cubic BaAu$_{13}$ in Fm$\bar{3}$c, element: Ba by a learned potential, harmonic, on a structure that the potential relaxed and DFT didn't -> MLIP ratio of the top to the bottom of the first phonon gap (1 if gapless) 1, vibrational zero-point energy calculated with a machine learning force field 17.1 meV atom⁻¹, vibrational entropy at 298 K by a learned potential 676 J/(mol K), average vibrational frequency of Ba from a machine-learning potential 63 cm⁻¹, one-dimensional root-mean-square displacement of barium at 298 K (MLIP) 0.123 angstrom
InAl3O6 in C2/c by PET-MAD, harmonic, on a structure that the potential relaxed and DFT didn't -> MLIP ratio of the top to the bottom of the first phonon gap (1 if gapless) 1.05, vibrational zero-point energy calculated with a machine learning force field 83.5 meV atom⁻¹, vibrational entropy at 298 K by a learned potential 142 J/(mol K)